[r2SCAN] MgTiAu4 in P4/mmm: unit cell volume = 102.8 Å³, number of formula units Z = 1, volume per atom = 17.13 Å³
[r2SCAN] FeCo2 in Fmmm: unit cell volume = 134.6 Å³, number of atoms in the cell = 12
[HSEsol] TlCaI3 in R-3: unit cell volume (hexagonal axes, 30 atoms) = 1300 Å³
[revPBE] Li3Al2 in R-3m: unit cell volume (hexagonal axes) = 249.3 Å³, number of atoms in the cell = 15
[PET-OMat-S (machine-learned potential)] WIr4 in I4/m: unit cell volume (10 atoms) = 147.7 Å³
[vdW-DF-cx] ZrPtSi in F-43m: unit cell volume (12 atoms) = 226.9 Å³
[PBEsol+D3(BJ)] Na2CdCl4 in C2/m: unit cell volume (14 atoms) = 303.6 Å³, volume per atom = 21.68 Å³
[r2SCAN] HfZr2CN2 in P3m1: unit cell volume (Z = 1) = 73.43 Å³
[r²SCANh] Hf2(CN2)F6 in Cmmm: unit cell volume (44 atoms) = 732.2 Å³
[r2SCAN] BaSrW2O8 in I-4: unit cell volume = 378.3 Å³, number of formula units Z = 2
[r2SCAN] NiAs-type MnSb in P63/mmc: unit cell volume (4 atoms) = 86.44 Å³
[r2SCAN] Li2Si in R-3m: unit cell volume (hexagonal axes) = 301.9 Å³, number of formula units Z = 6, volume per atom = 16.77 Å³